Simulation summary

- Be3Mn4Si3O12S [P-43n], at 600 K: r²SCAN+U lattice contribution to the thermal conductivity 6.1 W m⁻¹ K⁻¹, phonon thermal conductivity of the isotopically pure crystal 6.1 W m⁻¹ K⁻¹, lattice thermal conductivity of a polycrystal with 100 nm grains 3.7 W m⁻¹ K⁻¹, lattice thermal diffusivity (D_lat) 2.1 mm²/s, isochoric heat capacity Cv 2.91 MJ/(m³ K), specific-heat-weighted anharmonic phonon linewidth in percent of frequency 2.5
- indium tellurate [Pnnm, #58], at 600 K: r2SCAN lattice contribution to the thermal conductivity 5.6 W m⁻¹ K⁻¹, phonon thermal conductivity of the isotopically pure crystal 5.6 W m⁻¹ K⁻¹, lattice thermal conductivity of a polycrystal with 100 nm grains 3.9 W m⁻¹ K⁻¹, lattice thermal diffusivity (D_lat) 2.0 mm²/s, isochoric heat capacity Cv 2.85 MJ/(m³ K), specific-heat-weighted anharmonic phonon linewidth in percent of frequency 3.2
- NiTiF6 [R-3, #148], at 600 K: r²SCAN+U lattice contribution to the thermal conductivity 3.2 W m⁻¹ K⁻¹, phonon thermal conductivity of the isotopically pure crystal 3.2 W m⁻¹ K⁻¹, lattice thermal conductivity of a polycrystal with 100 nm grains 2.9 W m⁻¹ K⁻¹, lattice thermal diffusivity (D_lat) 1.0 mm²/s, isochoric heat capacity Cv 3.10 MJ/(m³ K), specific-heat-weighted anharmonic phonon linewidth in percent of frequency 5.9
- SrTi(BO3)2 [R-3], at 600 K: r2SCAN lattice contribution to the thermal conductivity parallel to a 3.6 W m⁻¹ K⁻¹, b-axis lattice thermal conductivity 3.6 W m⁻¹ K⁻¹, lattice part of the thermal conductivity along c 1.8 W m⁻¹ K⁻¹
- KNaSmTaO5 [P4/nmm, #129], at 300 K: r2SCAN lattice contribution to the thermal conductivity parallel to a 3.2 W m⁻¹ K⁻¹, b-axis lattice thermal conductivity 3.2 W m⁻¹ K⁻¹, lattice part of the thermal conductivity along c 1.9 W m⁻¹ K⁻¹
- Cs2Zn3O4 [Ibam], at 300 K: r2SCAN lattice contribution to the thermal conductivity parallel to a 3.7 W m⁻¹ K⁻¹, b-axis lattice thermal conductivity 2.7 W m⁻¹ K⁻¹, lattice part of the thermal conductivity along c 1.2 W m⁻¹ K⁻¹
- CsErZnSe3 [Cmcm], at 300 K: r²SCAN+rVV10 lattice contribution to the thermal conductivity parallel to a 2.7 W m⁻¹ K⁻¹, b-axis lattice thermal conductivity 0.71 W m⁻¹ K⁻¹, lattice part of the thermal conductivity along c 1.5 W m⁻¹ K⁻¹
- scandium(III) iodide [R-3, #148], at 300 K: r²SCAN+rVV10 lattice contribution to the thermal conductivity parallel to a 1.6 W m⁻¹ K⁻¹, b-axis lattice thermal conductivity 1.6 W m⁻¹ K⁻¹, lattice part of the thermal conductivity along c 0.52 W m⁻¹ K⁻¹
- Ga2TeSeS [Cc], at 600 K: r²SCAN+rVV10 lattice contribution to the thermal conductivity 1.2 W m⁻¹ K⁻¹, phonon thermal conductivity of the isotopically pure crystal 1.2 W m⁻¹ K⁻¹, lattice thermal conductivity of a polycrystal with 100 nm grains 0.87 W m⁻¹ K⁻¹, lattice thermal diffusivity (D_lat) 0.77 mm²/s, isochoric heat capacity Cv 1.54 MJ/(m³ K), specific-heat-weighted anharmonic phonon linewidth in percent of frequency 4.1
- GaGeS [R-3m, #166], at 300 K: r²SCAN+rVV10 lattice contribution to the thermal conductivity parallel to a 22 W m⁻¹ K⁻¹, b-axis lattice thermal conductivity 22 W m⁻¹ K⁻¹, lattice part of the thermal conductivity along c 2.8 W m⁻¹ K⁻¹
- Mg2SnSiN4 [I-42m, #121], at 300 K: r2SCAN lattice contribution to the thermal conductivity parallel to a 53 W m⁻¹ K⁻¹, b-axis lattice thermal conductivity 53 W m⁻¹ K⁻¹, lattice part of the thermal conductivity along c 42 W m⁻¹ K⁻¹
- GdNiBi [F-43m, #216], at 600 K: r2SCAN lattice contribution to the thermal conductivity 3.8 W m⁻¹ K⁻¹, phonon thermal conductivity of the isotopically pure crystal 3.8 W m⁻¹ K⁻¹, lattice thermal conductivity of a polycrystal with 100 nm grains 3.1 W m⁻¹ K⁻¹, lattice thermal diffusivity (D_lat) 2.1 mm²/s, isochoric heat capacity Cv 1.80 MJ/(m³ K), specific-heat-weighted anharmonic phonon linewidth in percent of frequency 2.1